DFT results

Compound  Space group  System  Method  Remark  net magnetization [μB/atom]
Ti2CrIr5  Pbam  -  r2SCAN meta-GGA  -  0.38
hexagonal V$_2$N  -  -  DFT (PBEsol)  -  0.00
CsFeI2Br  C2/m  spins 120° spiral  PBEsol+U  -  0.00
monoclinic LiCa$_5$V$_3$O$_9$ (lithium calcium vanadium oxide)  No. 8  -  HSE06 hybrid DFT  the magnetic order is undecided  0.11
rhombohedral Y$_9$Sb$_7$O$_{24}$  No. 160  -  r2SCANh  -  0.00
L12 UTl$_3$  -  -  r2SCAN meta-GGA  -  0.00
Sc2SbP  P63/mmc  -  r2SCAN meta-GGA  -  0.00
Ag$_2$ZnFeF$_7$ weberite  -  -  r2SCAN+U  -  0.00
trigonal K$_3$NaCd$_2$F$_9$ (potassium sodium cadmium fluoride)  No. 164  -  r2SCAN meta-GGA  -  0.07
trigonal Ga$_{12}$PoS$_{11}$  No. 156  -  HSE06+D3  -  0.00
BaFeN2  Cmce  -  r2SCAN meta-GGA  -  0.00
hexagonal PuIrSn intermetallic  No. 189  -  r2SCAN meta-GGA  -  0.00
Ti7FeN2  Fm-3m  -  HSE06 hybrid DFT  not the ground state  0.29
tetragonal CsK$_2$MnSe$_4$ (cesium potassium manganese selenide)  No. 121  moments aligned ↑↑↓  B1WC  -  0.08
monoclinic Li$_2$CeYTe$_4$ (lithium cerium yttrium telluride)  No. 10  -  r2SCAN+rVV10  -  0.00
cubic Tl$_2$ReBr$_6$ (thallium rhenium bromide)  No. 225  -  r2SCAN+rVV10  -  0.00
tetragonal MnCo$_2$Ga$_3$ intermetallic  No. 123  -2.4% equibiaxial strain in (110)  r2SCAN+rVV10  -  0.42
tetragonal La$_2$MgCoSn intermetallic  No. 123  -  r2SCAN meta-GGA  -  0.00
orthorhombic TlCdMoF$_7$ (thallium cadmium molybdenum fluoride)  No. 63  -  r2SCAN+U  -  0.20
Ag2PdO2  Immm  -  r2SCAN+rVV10  -  0.00
tetragonal RuCo$_2$NiAl$_4$ intermetallic  No. 123  -1.2% equibiaxial strain in (100)  HSE06 hybrid DFT  -  0.20
EuMgZnN2  P3m1  -  r2SCAN meta-GGA  -  1.40
MnF3  R-3c  on the lattice of CoF3  r2SCAN meta-GGA  -  1.00
orthorhombic ordered LiGe$_{0.5}$Si$_{0.5}$ON  No. 31  -  HSE06 hybrid DFT  -  0.00